Q: What does r²SCAN give for Sc<sub>5</sub>HfAg<sub>4</sub> (P4/mmm, no. 123)?
A: The wavelength of the reflectance dip is 490 nm and the dip reflectance is 39 %.